orthorhombic Al3Rh4Sc (Pmmm, #47) / GGA-PBEsol / unit cell volume: 111.8 Å³ / number of formula units Z: 1
tetragonal GePdRuSi (P4mm, #99) / MACE-MPA-0 (machine-learned potential) / unit cell volume: 57.87 Å³ / number of atoms in the cell: 4
Mo4S7Se (P3m1) / GFN1-xTB (tight binding) (remark: doubtful: it relaxed to a cell whose proportions differ from the given one's by over 8%) / volume of the conventional unit cell: 218.3 Å³ / number of atoms in the cell: 12
orthorhombic Ge2SSe (Pmn21, #31) / rVV10 / unit cell volume: 188.7 Å³ / number of formula units Z: 2